Within r2SCAN+rVV10, Bi2SnBa2 [#71] is found to have a unit-cell volume (Z = 2) of 376.3 Å³.
Within PET-OMat-S (machine-learned potential), Al3Ru5Ti2 [#10] is found to have a unit-cell volume (10 atoms) of 140.1 Å³.
AuLaSe2 [#58] was studied in PBEsol, where its unit-cell volume (Z = 2) equals 218.0 Å³.
AlNbO4 [I-4m2] was studied in SevenNet-l3i5 (machine-learned potential), where its unit-cell volume (Z = 2) equals 142.9 Å³.
HfZnY2Rb4O8 [#64] was studied in r2SCAN+rVV10, where its unit-cell volume equals 1007 Å³ and its number of atoms in the cell equals 64.
Within r2SCAN, A15 Ta is found to have a unit-cell volume (8 atoms) of 148.0 Å³.
Within BEEF-vdW, Cu2SiO4 [I41/a] is found to have a unit-cell volume of 332.4 Å³ and a number of formula units Z of 4.
corundum-type Ga2O3 was studied in r2SCAN, where its unit-cell volume (hexagonal axes, 30 atoms) equals 291.5 Å³ and its volume per atom equals 9.716 Å³.